## C18H10Ca2CuO14 (P-1)
r2SCAN+rVV10 results
stiffness matrix element C45: -4.7 GPa
stiffness matrix element C46: -4.5 GPa
stiffness matrix element C56: -1.0 GPa

## YCu2As2 (P-3m1, No. 164)
DFT-r2SCAN results
stiffness matrix element C11: 162 GPa
stiffness matrix element C12: 60.2 GPa
stiffness matrix element C13: 70.3 GPa
stiffness matrix element C33: 142 GPa
stiffness matrix element C44: 12.4 GPa
stiffness matrix element C14: 6.9 GPa

## CaNbRh (P4/nmm, No. 129)
r2SCAN+rVV10 results
stiffness matrix element C11: 164 GPa
stiffness matrix element C12: 38.1 GPa
stiffness matrix element C13: 36.1 GPa
stiffness matrix element C33: 121 GPa
stiffness matrix element C44: 15.1 GPa
stiffness matrix element C66: 41.8 GPa

## AgCuGeSe3 (Cc)
DFT-r2SCAN results
stiffness matrix element C11: 92.8 GPa
stiffness matrix element C12: 44.8 GPa
stiffness matrix element C13: 38.1 GPa
stiffness matrix element C22: 101 GPa
stiffness matrix element C23: 40.4 GPa
stiffness matrix element C33: 91.5 GPa

## Ca2Au4InSi3 (P-4m2)
DFT-r2SCAN results
stiffness matrix element C11: 137 GPa
stiffness matrix element C12: 55.5 GPa
stiffness matrix element C13: 80.2 GPa
stiffness matrix element C33: 150 GPa
stiffness matrix element C44: 24.6 GPa
stiffness matrix element C66: 29.4 GPa

## KRe2O4F7 (P2/c, No. 13)
r2SCAN+rVV10 results
stiffness matrix element C44: 13.7 GPa
stiffness matrix element C55: 18.3 GPa
stiffness matrix element C66: 16.1 GPa
stiffness matrix element C15: 3.0 GPa
stiffness matrix element C25: 0.1 GPa
stiffness matrix element C35: -0.2 GPa

## Y2RuB6 (Pbam, No. 55)
DFT-r2SCAN results
stiffness matrix element C11: 447 GPa
stiffness matrix element C12: 56.6 GPa
stiffness matrix element C13: 107 GPa
stiffness matrix element C22: 485 GPa
stiffness matrix element C23: 89.1 GPa
stiffness matrix element C33: 413 GPa

## C5H6Br2S5 (P-1, No. 2)
r2SCAN+rVV10 results
stiffness matrix element C11: 19.3 GPa
stiffness matrix element C12: 1.2 GPa
stiffness matrix element C13: 4.9 GPa
stiffness matrix element C22: 29.2 GPa
stiffness matrix element C23: 5.0 GPa
stiffness matrix element C33: 26.2 GPa

## MgIrCu (Imma)
DFT-r2SCAN results
stiffness matrix element C11: 215 GPa
stiffness matrix element C12: 104 GPa
stiffness matrix element C13: 110 GPa
stiffness matrix element C22: 287 GPa
stiffness matrix element C23: 144 GPa
stiffness matrix element C33: 205 GPa

## La8CuAu2 (C2/m, No. 12)
DFT-r2SCAN results
stiffness matrix element C44: 23.5 GPa
stiffness matrix element C55: 13.6 GPa
stiffness matrix element C66: 19.7 GPa
stiffness matrix element C15: -1.5 GPa
stiffness matrix element C25: -1.2 GPa
stiffness matrix element C35: -4.9 GPa

## Sr2Co2CP2 (C2/m, No. 12)
DFT-r2SCAN results
stiffness matrix element C11: 189 GPa
stiffness matrix element C12: 21.5 GPa
stiffness matrix element C13: 40.9 GPa
stiffness matrix element C22: 168 GPa
stiffness matrix element C23: 52.2 GPa
stiffness matrix element C33: 119 GPa

## AmMoO4 (C2/c)
r2SCAN+U results
stiffness matrix element C46: 1.8 GPa